Calculated properties

| Compound | Space group | Method | Volume [Å³/atom] |
|---|---|---|---|
| orthorhombic Ir3Ga | Imm2 | r²SCAN | 14.2 |
| Pd4NiIn5 | P4/mmm | r²SCAN+rVV10 | 16.7 |